1. monoclinic Ba2Sr2AgAuO4F2 (space group #8), superlattice with a 2 + 2 repeat: r²SCAN V/N 20.7 Å³ per atom
2. monoclinic Ag2HgSnTeSe3 (space group #8): r²SCAN+rVV10 V/N 28.9 Å³ per atom